- Ba3Ni2O6 (R-3c), temperature: 300: Boltzmann equation in r2SCAN+U average frequency-normalised phonon broadening at 300 K from r2SCAN+U Boltzmann transport calculations 4.00 %, wave-like tunneling fraction of the lattice thermal conductivity at 300 K from the Boltzmann transport equation with r2SCAN+U 11.00 %
- orthorhombic ordered W0.5Mo0.5O2 (Cmmm), temperature: 300: Boltzmann equation in r2SCAN+U average frequency-normalised phonon broadening at 300 K from r2SCAN+U Boltzmann transport calculations 0.85 %, wave-like tunneling fraction of the lattice thermal conductivity at 300 K from the Boltzmann transport equation with r2SCAN+U 0.56 %
- hexagonal Ba5AgV3O12 (P6_3/m), temperature: 300: Boltzmann equation in r2SCAN+U average frequency-normalised phonon broadening at 300 K from r2SCAN+U Boltzmann transport calculations 11.71 %
- Cu2InMoO4 (R-3m), temperature: 300: Boltzmann equation in r2SCAN+U average frequency-normalised phonon broadening at 300 K from r2SCAN+U Boltzmann transport calculations 0.87 %, wave-like tunneling fraction of the lattice thermal conductivity at 300 K from the Boltzmann transport equation with r2SCAN+U 0.62 %
- rhombohedral Mg15CoO16 (R-3m), temperature: 300: Boltzmann equation in r2SCAN+U average frequency-normalised phonon broadening at 300 K from r2SCAN+U Boltzmann transport calculations 0.80 %
- tetragonal VBO4 (I-4), temperature: 300: Boltzmann equation in r2SCAN+U average frequency-normalised phonon broadening at 300 K from r2SCAN+U Boltzmann transport calculations 10.46 %